Simulation summary

| Crystal | Space group | Method | Result |
|---|---|---|---|
| LuSc22MoSe24S24 | P1 | r²SCAN | cell volume 1549 Å³; number of atoms in the cell 72 |
| germanium diselenide | Fdd2 | GAM | cell volume (24 atoms) 732.8 Å³ |
| tetragonal silver indium sulfide | - | r²SCAN | cell volume 393.9 Å³; number of formula units Z 4 |
| Ir5PtBeZnAl4 | Imm2 | r²SCAN | cell volume 314.6 Å³; number of atoms in the cell 24 |
| SnPtTe4 | P2/m | GGA-PBEsol | cell volume 164.1 Å³; number of atoms in the cell 6; volume per atom 27.36 Å³ |
| bismuth arsenate | P21/m | GGA-PBE | cell volume 189.2 Å³; number of atoms in the cell 12 |
| CoPt3 | Pmmn | SevenNet-l3i5 (machine-learned potential) | cell volume (Z = 2) 117.6 Å³; volume per atom 14.70 Å³ |
| BaPbTi2O6 | P4/mmm | PET-OMAD-S (machine-learned potential) | cell volume (Z = 1) 123.0 Å³; volume per atom 12.30 Å³ |
| LaSc2In2N5 | R3m | PET-OMAD-S+D3(BJ) (machine-learned potential) | cell volume (hexagonal axes, 30 atoms) 378.4 Å³ |
| Sc4Ga3N7 | R3m | r²SCAN | cell volume (hexagonal axes) 441.8 Å³; number of formula units Z 3; volume per atom 10.52 Å³ |
| CaCdV2O7 | C2 | HSE | cell volume 318.2 Å³; number of formula units Z 2 |
| Cd7S4TeSe2 | Cm | SOGGA | cell volume 746.2 Å³; number of formula units Z 2 |
| CoCr2O7 | C2 | r2SCAN+U | cell volume (Z = 2) 270.4 Å³ |
| BaPbMnO4 | I4mm | MACE-MPA-0 (machine-learned potential) | cell volume 211.2 Å³; number of formula units Z 2; volume per atom 15.09 Å³ |
| Si5C3Sn2 | Cm | r²SCAN | cell volume (20 atoms) 317.0 Å³ |
| UPtSn | P-62m | PBEsol+D3(BJ)-ATM | cell volume 185.7 Å³; number of atoms in the cell 9 |
| V6GaN | R-3 | SevenNet-0 (machine-learned potential) | cell volume (hexagonal axes, Z = 3) 306.3 Å³ |
| SrGaTlS4 | P4/nbm | GGA-PBEsol | cell volume 335.4 Å³; number of formula units Z 2; volume per atom 23.96 Å³ |
| PdAuSn8 | C222 | GGA-PBEsol | cell volume (Z = 2) 483.4 Å³ |
| SrRh6SiSb3 | P-6m2 | r²SCAN | cell volume (Z = 1) 191.3 Å³; volume per atom 17.39 Å³ |
| Rh2TiGa | Fm-3m | r²SCAN | cell volume 224.8 Å³; number of formula units Z 4 |
| SnCd3Se2Te2 | Pm | r2SCAN+rVV10 | cell volume 209.1 Å³; number of atoms in the cell 8; volume per atom 26.14 Å³ |
| SrMgZn2Al2 | P-3m1 | PBEsol+D3(BJ) | cell volume (Z = 1) 119.7 Å³ |
| NaMgP | Cmc21 | r²SCAN | cell volume (Z = 4) 297.9 Å³ |